{"compound": "Ga(SO₄)F", "space_group": "C2/c", "method": "DFT-r2SCAN", "gallium phonon band centre [cm^-1]": 239, "sulfur phonon band centre [cm^-1]": 708, "oxygen phonon band centre [cm^-1]": 537, "fluorine phonon band centre [cm^-1]": 329}